r²SCAN gives CaInCl₃ (space group Cmcm, no. 63) a theoretical E_g^dir of 3.933 eV.
r2SCAN with HSE06 band edges gives fluorine incorporated on the oxygen sublattice (F_O) in YCuW₂O₈ (space group P1̄, no. 2) (Wyckoff 2i, at 0.49 0.27 0.07 in direct coordinates) a zero-phonon transition energy for hole capture by the q = 0 defect of 1.42 eV, a lattice reorganization energy λ (h⁺ capture, initial q = 0) of 0.71 eV, an avg. phonon energy (h⁺ capture at q = 0) of 66 meV, a HR factor S, lower limit (h⁺ capture, charge state 0) of 10.8, a classical barrier for nonradiative hole capture in charge state 0 of 0.18 eV and a photoluminescence peak energy for radiative recombination of a valence-band hole with the defect in charge state 0 of 0.71 eV.
r²SCAN gives WRuRhPt (space group Pmmm, no. 47) a platinum 5d occupation number per atom of 8.8 and a band center ε_5d − E_F of occupied Pt states of -4.73 eV.
r2SCAN+rVV10 shifted to the HSE06 gap predicts that CaAg₂Te₂ (space group P3̄m1, no. 164) has a theoretical onset energy in excess of the band gap E_g of 0.13 eV, a direct absorption onset at α = 10 μm⁻¹ of 2.93 eV, a direct-transition absorption coefficient α(589 nm) of 2.9 per μm and a maximum theoretical PV efficiency for a 0.5-micrometer-thick absorber (direct absorption only) of 23.0 %.
r²SCAN predicts that osmium-189 Mössbauer spectra of Ca₂OsIO₆ (space group C2/m, no. 12) has an osmium isomer shift δ_IS (rel. to Ir-189 source) of -1.74 mm/s.
r2SCAN+rVV10 predicts that ordered Ba₀.₇₅Sr₀.₂₅S (space group Cmmm, no. 65) has a square root of the per-axis mean-square displacement (MSD) of Ba at 0 K of 0.039 angstrom, a square root of the per-axis mean-square displacement (MSD) of Sr at 0 K of 0.044 angstrom and a square root of the per-axis mean-square displacement (MSD) of S at 0 K of 0.056 angstrom.
r2SCAN+rVV10 with HSE06 band edges predicts that holmium incorporated on the strontium sublattice (Ho_Sr) in Sr₂GaSiP (space group P2₁/m, no. 11) (2e site, x = 0.23, y = 0.25, z = 0.96, in the growth limit that most favours the defect) (remark: further charges may be stable) has an energy of defect formation with the Fermi level at the gap centre of 0.77 eV.
r²SCAN gives TiIrPt₂ (space group P4/mmm, no. 123) a d_NN(Pt–Pt) of 2.73 angstrom and a Ti–Ir nearest-neighbor distance of 2.73 angstrom.
r2SCAN+rVV10 gives spinel MgSc₂Te₄ (at T = 600 K) a phonon thermal conductivity of 1.8 W/m·K, a κ_lat without phonon-isotope scattering of 1.8 W/m·K, a lattice thermal conductivity including grain-boundary scattering (100 nm grains) of 1.2 W/m·K, a lattice heat diffusivity of 1.4 mm²/s, a heat capacity at constant volume (C_v) of 1.31 MJ/(m³ K) and a heat-capacity-weighted anharmonic linewidth (% of frequency) of 3.5.
r2SCAN with spin–orbit coupling gives holes in cubic cesium lead trichloride (space group Pm3̄m, no. 221) a S at carrier concentration 1e+18 cm⁻³ and T = 900 K of 423 μV/K, a S at carrier concentration 1e+19 cm⁻³ and T = 900 K of 234 μV/K and a S at carrier concentration 1e+20 cm⁻³ and T = 900 K of 96 μV/K.
SevenNet-0 (machine-learned potential) gives Sn₇S₃SeTe₃ (space group R3m, no. 160) a ΔH_f of -0.4 eV atom⁻¹.
r²SCAN gives LaCuSi (space group P6₃/mmc, no. 194) a bulk resistivity at room temperature of 49 μΩ-cm.